DFT results

amorphous SiAlSrOxNy (Si:Al:Sr = 49:39:12, O:N = 91:9) / DFT-r2SCAN (remark: a learned potential made the glass) / formation energy: -2.870 eV atom⁻¹
amorphous Si95Al5 oxynitride with 23% N / DFT-r2SCAN (remark: a learned potential made the glass) / formation energy: -2.414 eV atom⁻¹
amorphous SiYOxNy (Si:Y = 69:31, O:N = 70:30) / DFT-r2SCAN (remark: a learned potential made the glass) / formation energy: -2.566 eV atom⁻¹
amorphous Si0.08As0.43Se0.269S0.221 / r²SCAN+D3 (remark: a learned potential made the glass) / formation energy: -0.128 eV atom⁻¹